Simulation summary

Within SCAN0, BeCdGeS2O2 (#5) is found to have a conventional cell volume of 220.1 Å³, a number of formula units Z of 2 and a volume per atom of 15.72 Å³. Within LDA, GaSb$_{2}$BAs$_{4}$ (P3m1) is found to have a conventional cell volume of 184.0 Å³ and a number of atoms in the cell of 8. Within EAM (force field), Co8Au (I4/mmm) is found to have a conventional cell volume of 212.7 Å³, a number of formula units Z of 2 and a volume per atom of 11.82 Å³. Within PBE+D3(BJ), Rb$_{4}$AsF (R$\bar{3}$m) is found to have a conventional cell volume (hexagonal axes, 18 atoms) of 628.0 Å³. B20 manganese silicide (P2$_{1}$3) was studied in RPBE, where its conventional cell volume (8 atoms) equals 93.92 Å³ and its volume per atom equals 11.74 Å³. CoRh (R$\bar{3}$m) was studied in LDA (remark: not the ground state), where its conventional cell volume (hexagonal axes, 6 atoms) equals 70.63 Å³ and its volume per atom equals 11.77 Å³. Cu$_{2}$CoSc$_{3}$ (P2/m) was studied in HSE, where its conventional cell volume (6 atoms) equals 103.0 Å³. Within BEEF-vdW, Ni$_{3}$CuIr$_{4}$ (Fmm2) is found to have a conventional cell volume of 421.6 Å³, a number of atoms in the cell of 32 and a volume per atom of 13.18 Å³.